DFT results

We ran DFT-r2SCAN on Ir3YP in I4mm, tetragonal and found that its ρ(300 K) for 8 nm × 8 nm wire from r2SCAN is 39.9 μΩ·cm.